Simulation summary

[r²SCAN+rVV10] RbTbSe2 (R-3m): cell volume V (hexagonal axes, 12 atoms) = 363.2 Å³
[optB86b-vdW] WTi₄C₅ (P6̄m2, #187): cell volume = 106.2 Å³, number of atoms in the cell = 10
[DFT (r2SCAN)] B₈P₂As₂BiSb₃ (Pm, #6): conventional cell volume (16 atoms) = 250.5 Å³, volume per atom = 15.65 Å³
[optB86b-vdW] gahnite (ZnAl₂O₄): unit cell volume = 537.5 Å³, number of atoms in the cell = 56
[DFT (PBEsol)] NaZnP (P4/nmm, #129): cell volume V = 110.0 Å³, number of formula units Z = 2
[DFT (r2SCAN)] BaIn₂Te₄ (I4̄2d, #122): unit cell volume (Z = 4) = 1134 Å³
[hybrid DFT (HSE06)] Cd₂ZrN₂ (P3̄m1, #164): volume of the conventional unit cell = 73.84 Å³, number of formula units Z = 1, volume per atom = 14.77 Å³
[MACE-MPA-0 (machine-learned potential)] CrHf2NbN4 (C2/m): unit-cell volume (Z = 2) = 173.3 Å³, volume per atom = 10.83 Å³
[DFT (r2SCAN)] Ir5Pt4B (R3m): unit cell volume (hexagonal axes, Z = 3) = 417.9 Å³
[r²SCAN+D4] γ-InSe (R3m, #160): volume of the conventional unit cell (hexagonal axes, 12 atoms) = 357.8 Å³
[PET-MAD-S 1.6 (machine-learned potential)] YInSc3N5 (Cm): volume of the unit cell (Z = 2) = 245.4 Å³
[DFT (r2SCAN)] Sc₄Sb₃P (Cmmm, #65): cell volume V (16 atoms) = 379.4 Å³, volume per atom = 23.71 Å³
[DFT-LDA] BaSrZnAg (F4̄3m, #216): volume of the conventional unit cell = 455.9 Å³, number of atoms in the cell = 16
[hybrid DFT (HSE06)] VCr₃B₈ (P6/mmm, #191): conventional cell volume = 94.00 Å³, number of atoms in the cell = 12, volume per atom = 7.833 Å³
[WC] ScSb (Pm3̄m, #221): volume of the conventional unit cell = 45.57 Å³, number of atoms in the cell = 2
[DFT (r2SCAN)] ScMgAl (P-62m): unit cell volume (Z = 3) = 189.6 Å³